formula	functional	remark	result
F-43m AlAs(110) on P63cm YInO3(11-20)	r²SCAN+rVV10 with HSE06 band edges	-	valence-band offset (AlAs minus YInO3) 2.28 eV; conduction-band offset (AlAs minus YInO3) 0.69 eV
AlF3 (01-12) on a Li2ZrF6 (10-10) substrate	r²SCAN+rVV10 with HSE06 band edges	-	valence-band offset (AlF3 minus Li2ZrF6) -1.13 eV; conduction-band offset (AlF3 minus Li2ZrF6) 0.63 eV
Pm-3m K3OI(100) on Pbam PbZrO3(001)	r²SCAN+rVV10 with HSE06 band edges	-	valence-band offset (K3OI minus PbZrO3) 0.42 eV; conduction-band offset (K3OI minus PbZrO3) -0.75 eV
In2Se3 (10-10) on a tetragonal BaTiO3 (110) substrate	r²SCAN+rVV10 with HSE06 band edges	-	valence-band offset (In2Se3 minus BaTiO3) 1.86 eV; conduction-band offset (In2Se3 minus BaTiO3) 0.445 eV
CaS (100) on a Sr2TiO4 (001) substrate	r²SCAN+rVV10 with HSE06 band edges	-	valence-band offset (CaS minus Sr2TiO4) 1.62 eV; conduction-band offset (CaS minus Sr2TiO4) 1.48 eV
triclinic HfZrO4 (001) [baddeleyite (001)] on a trigonal SiO2 (10-10) substrate	r²SCAN+rVV10 with HSE06 band edges	-	valence-band offset (HfZrO4 minus SiO2) 1.26 eV; conduction-band offset (HfZrO4 minus SiO2) -1.24 eV
t-HfO2 (100) on a Sc2S3 (001) substrate	r²SCAN+rVV10 with HSE06 band edges	-	valence-band offset (HfO2 minus Sc2S3) -1.61 eV; conduction-band offset (HfO2 minus Sc2S3) 2.76 eV
Ba2PdF6 (100) on a BiCuS2 (001) substrate	r²SCAN+rVV10 with HSE06 band edges	-	valence-band offset (Ba2PdF6 minus BiCuS2) -1.65 eV; conduction-band offset (Ba2PdF6 minus BiCuS2) 1.17 eV
Ag2BaS2 (0001) on a SnSb2Te4 (0001) substrate	r²SCAN+rVV10 with HSE06 band edges	-	valence-band offset (Ag2BaS2 minus SnSb2Te4) -0.33 eV; conduction-band offset (Ag2BaS2 minus SnSb2Te4) 1.44 eV
KF (100) on a BaTe3 (001) substrate	r²SCAN+rVV10 with HSE06 band edges	-	valence-band offset (KF minus BaTe3) -1.81 eV; conduction-band offset (KF minus BaTe3) 5.21 eV
CdZnTe2 (112) [zincblende (110)] on a MgCl2 (0001) substrate	r²SCAN+rVV10 with HSE06 band edges	-	valence-band offset (CdZnTe2 minus MgCl2) 3.63 eV; conduction-band offset (CdZnTe2 minus MgCl2) -1.84 eV
SrGeO3 (100) on an YCuO2 (10-10) substrate, coincidence cell 2	r²SCAN+rVV10 with HSE06 band edges	-	valence-band offset (SrGeO3 minus YCuO2) -2.52 eV; conduction-band offset (SrGeO3 minus YCuO2) -1.18 eV
InN (0001)A on a Bi2Se3 (0001) substrate	r²SCAN+rVV10 with HSE06 band edges	-	valence-band offset (InN minus Bi2Se3) -0.68 eV
CdZnTe2 (100) [zincblende (110)] on an InGaSb2 (112) [zincblende (110)] substrate, coincidence cell 3	r²SCAN+rVV10	not checked against measurements	valence-band offset (CdZnTe2 minus InGaSb2) -0.66 eV; conduction-band offset (CdZnTe2 minus InGaSb2) 0.61 eV
F-43m AgI(110) on I-42d CuInTe2(110)	r²SCAN+rVV10 with dielectric-dependent hybrid r²SCAN band edges	not checked against measurements	valence-band offset (AgI minus CuInTe2) -1.33 eV; conduction-band offset (AgI minus CuInTe2) 0.85 eV
TlInTe2 (110) on a Nd2O2Se (0001) substrate	r²SCAN+rVV10 with HSE06 band edges	4f levels left out	valence-band offset (TlInTe2 minus Nd2O2Se) 0.31 eV; conduction-band offset (TlInTe2 minus Nd2O2Se) -1.76 eV